Computed values

Compound & Space group & Functional & Result \\
\hline
PrMn$_4$In$_8$ & I4/mmm, no. 139 & DFT (PBE) & cell volume V 550.2 Å³; number of formula units Z 2 \\
Sb2Se2Te & R3m & PET-OMat-S+D3(BJ) (machine-learned potential) & conventional cell volume (hexagonal axes, Z = 3) 420.1 Å³; volume per atom 28.01 Å³ \\
In5As3S3 & Pmm2 & r2SCAN+D4 & cell volume 309.9 Å³; number of atoms in the cell 11 \\
TiMnRhPt & F-43m & r2SCAN meta-GGA & unit cell volume 237.9 Å³; number of formula units Z 4; volume per atom 14.87 Å³ \\
Ba$_6$Sn$_2$OS & Fm-3m, no. 225 & r2SCAN+rVV10 & conventional cell volume 1464 Å³; number of formula units Z 4 \\
TiPbCSn & P3m1, no. 156 & DFT (PBEsol) & conventional cell volume (8 atoms) 163.3 Å³; volume per atom 20.41 Å³ \\
Ag4InSb & F-43m & r2SCAN meta-GGA & cell volume (Z = 4) 491.3 Å³; volume per atom 20.47 Å³ \\
BaHfP$_2$ & R-3m, no. 166 & PET-MAD-S 1.6 (machine-learned potential) & volume of the unit cell (hexagonal axes, 12 atoms) 293.7 Å³ \\
Ti$_2$Se$_3$ & P2$_1$/m, no. 11 & DFT (PBEsol) & volume of the conventional unit cell 194.6 Å³; number of formula units Z 2; volume per atom 19.46 Å³ \\
C$_{10}$H$_{24}$Br$_2$GeP$_2$ & C2/c, no. 15 & r2SCAN+rVV10 & unit cell volume 1538 Å³; number of formula units Z 4; volume per atom 9.860 Å³ \\
TaIr$_5$Al$_4$ & P4/mmm, no. 123 & HSE12+SOC & unit cell volume (Z = 1) 136.9 Å³ \\
LaSnSbO6 & P312, #149 & DFT (PBEsol) & volume of the conventional unit cell 128.0 Å³; number of atoms in the cell 9; volume per atom 14.22 Å³ \\
Pb$_2$BiTaO$_6$ & Pmm2, no. 25 & rev-vdW-DF2 & cell volume (10 atoms) 169.6 Å³ \\
indium(II) sulfide & Fm-3m, no. 225 & rev-vdW-DF2 & unit cell volume 180.9 Å³; number of atoms in the cell 8 \\
NaBe$_4$As$_3$ & P4/mmm, no. 123 & DFT (PBEsol) & unit cell volume 128.7 Å³; number of atoms in the cell 8 \\
GeSiO4 & Cmmm & rSCAN & volume of the conventional unit cell 102.7 Å³; number of atoms in the cell 12 \\
Be1 S2 Se1 Te1 Zn3 & Pmm2 & vdW-DF3-opt2 & volume of the conventional unit cell 167.2 Å³; number of formula units Z 1; volume per atom 20.90 Å³ \\
hexagonal Laves phase ReBe$_2$ & - & r2SCAN meta-GGA & unit cell volume (12 atoms) 116.9 Å³ \\
Ta2V6Fe4Ru12ZnGe7 & F-43m & r2SCAN meta-GGA & volume of the unit cell (Z = 4) 1715 Å³ \\
ZrBi & P2$_1$3, no. 198 & r2SCAN meta-GGA & unit cell volume 196.3 Å³; number of formula units Z 4 \\
Fe$_{10}$BeSi$_6$ & P-31m, no. 162 & r2SCAN meta-GGA & unit-cell volume 186.5 Å³; number of formula units Z 1 \\
Cs$_{10}$Rb$_2$TiPb$_5$Sn$_3$S$_4$ & P2$_1$/m, no. 11 & r2SCAN+rVV10 & volume of the unit cell (50 atoms) 2170 Å³; volume per atom 43.40 Å³ \\
Eu2CdBi2 & Cmc21 & PET-OMat-S (machine-learned potential) & volume of the unit cell 682.9 Å³; number of formula units Z 4 \\
CaYAs & Pnma, no. 62 & DFT (PBE) & cell volume V (Z = 4) 321.6 Å³ \\